Computed values

According to r2SCAN, Al2Nb5C3 in R-3m, No. 166 has a work of adhesion to Ru(0001) by r2SCAN of 5.25 J/m² and a wetting ratio with Ru(0001) by r2SCAN of 0.933.